Calculated properties

LaBiCu2O2S2 [P4mm], substitutional Zr on the La site by DD-RSH-CAM → transition level above valence band (+1/0) 1.76 eV, transition level below conduction band (+1/0) 0.00 eV
Be2SnGeAs4 [I-4], substitutional Dy on the Sn site by r2SCAN with HSE06 band edges (remark: 4f levels left out) → transition level above valence band (0/-1) 0.03 eV, transition level below conduction band (0/-1) 1.28 eV
BaCa(CO3)2 [P21/m], Ca-on-Ba antisite by r2SCAN with HSE06 band edges → transition level above valence band (+1/0) 1.09 eV, transition level below conduction band (+1/0) 5.63 eV, transition level above valence band (0/-2) 5.54 eV, transition level below conduction band (0/-2) 1.18 eV
SrAl2Se4 [Cccm], H interstitial defect by r2SCAN+rVV10 with HSE06 band edges → transition level above valence band (+1/-1) 2.03 eV, transition level below conduction band (+1/-1) 2.07 eV
Cs2Te2 [Pbam], substitutional Se on the Te site by HSE06 → transition level above valence band (0/-1) 1.70 eV, transition level below conduction band (0/-1) 0.13 eV, transition level above valence band (-1/-2) 1.72 eV, transition level below conduction band (-1/-2) 0.11 eV
CaB2C2 [I4/mcm], Ca vacancy by r2SCAN with HSE06 band edges → transition level above valence band (0/-1) 0.02 eV, transition level below conduction band (0/-1) 0.97 eV, transition level above valence band (-1/-2) 0.08 eV, transition level below conduction band (-1/-2) 0.91 eV
h-BN [P63/mmc], C on B's site next to N on B's site by PBE0 → transition level above valence band (+2/+1) 0.98 eV, transition level above valence band (+1/0) 3.18 eV, transition level above valence band (0/-1) 4.89 eV
Rb3GePSe7 [P-1], substitutional I on the Se site, 2i position, fractional coordinates 0.47, 0.48, 0.7 by HSE06 → transition level above valence band (+1/0) 1.20 eV, transition level below conduction band (+1/0) 1.30 eV, transition level above valence band (0/-1) 1.38 eV, transition level below conduction band (0/-1) 1.12 eV
beta-AgVO3 [Cm], O vacancy, 2a site at (0.43, 0, 0.85) by r2SCAN with HSE06 band edges → transition level above valence band (+2/+1) 1.45 eV, transition level below conduction band (+2/+1) 1.40 eV, transition level above valence band (+1/-1) 2.27 eV, transition level below conduction band (+1/-1) 0.58 eV
ordered Hf0.5Zr0.5O2 [Pc], substitutional Mg on the Hf site, ordered alloy structure by r2SCAN → transition level above valence band (-1/-2) 0.40 eV
Sr6ZrO8 [Fm-3m], substitutional Li on the Sr site by HSE06 → transition level above valence band (+1/-1) 0.94 eV, transition level below conduction band (+1/-1) 4.36 eV
MoTeO6 [R-3], interstitial O by DD-RSH-CAM → transition level above valence band (+1/0) 3.02 eV, transition level below conduction band (+1/0) 0.45 eV
wurtzite AlN [P63mc], substitutional S on the N site by PBE0 → transition level above valence band (+1/0) 5.67 eV
SrPTe3 [P21/c], substitutional Se on the P site by r2SCAN+rVV10 with HSE06 band edges (remark: further charges may be stable) → transition level above valence band (+1/-1) 1.10 eV, transition level below conduction band (+1/-1) 0.75 eV, transition level above valence band (-1/-3) 1.75 eV, transition level below conduction band (-1/-3) 0.10 eV
a-O-Zn-Sn (20 at.% Zn and 20 at.% Sn, balance O), O vacancy, averaged over sites by HSE06 (remark: this method failed its lab check; a learned potential made the glass; only 3 of 6 sites gave a value; often metastable) → transition level above valence band (0/-2) 3.37 eV, transition level below conduction band (0/-2) -0.85 eV
C5H5AgClN3O3 [P21212], substitutional F on the O site, Wyckoff position 4c at (0.13, 0.4, 0.53) by r2SCAN+rVV10 with HSE06 band edges → transition level above valence band (+1/0) 0.24 eV, transition level below conduction band (+1/0) 3.48 eV, transition level above valence band (0/-1) 1.23 eV, transition level below conduction band (0/-1) 2.49 eV
BaCaZnP2 [Cmc21], P vacancy, site 4a at 0 0.45 0.51 by DD-RSH-CAM (remark: further charges may be stable) → transition level above valence band (+2/+1) 0.53 eV, transition level below conduction band (+2/+1) 0.74 eV, transition level above valence band (+1/0) 1.25 eV, transition level below conduction band (+1/0) 0.02 eV
Mg2HgS3 [Fdd2], Li on Mg's site, site 16b at 0.0 0.17 0.5 by r2SCAN with HSE06 band edges → transition level above valence band (+1/0) 0.56 eV, transition level below conduction band (+1/0) 2.18 eV, transition level above valence band (0/-1) 0.58 eV, transition level below conduction band (0/-1) 2.17 eV
orpiment (As2S3) [P21/c], substitutional F on the S site, 4e Wyckoff site, (x, y, z) = (0.06, 0.71, 0.12) by DD-RSH-CAM → transition level above valence band (+1/0) 1.51 eV, transition level below conduction band (+1/0) 1.52 eV, transition level above valence band (0/-1) 2.28 eV, transition level below conduction band (0/-1) 0.75 eV
beta-Cs2I4O11, O vacancy, 4e Wyckoff site, (x, y, z) = (0.4, 0.03, 0.61) by DD-RSH-CAM → transition level above valence band (+2/0) 2.79 eV, transition level below conduction band (+2/0) 3.08 eV
Ca(SCN)2 [C2/c], H interstitial defect by r2SCAN with HSE06 band edges → transition level above valence band (0/-1) 2.45 eV, transition level below conduction band (0/-1) 2.15 eV
monoclinic ZrO2, defect pair of substitutional Ca on the Zr site and substitutional Y on the Zr site by HSE06 (remark: the host may rearrange around Ca_Zr–Y_Zr(0); the host may rearrange around Ca_Zr–Y_Zr(-1)) → transition level above valence band (0/-1) 0.89 eV, transition level below conduction band (0/-1) 4.32 eV
spinel Y2ZnSe4, substitutional F on the Se site by HSE06 → transition level above valence band (+1/0) 1.04 eV, transition level below conduction band (+1/0) 0.01 eV
YMoB4 [Pbam], C on B's site, site 4h at 0.11 0.55 0.5 by HSE06 → transition level above valence band (+1/0) 0.53 eV, transition level below conduction band (+1/0) 0.00 eV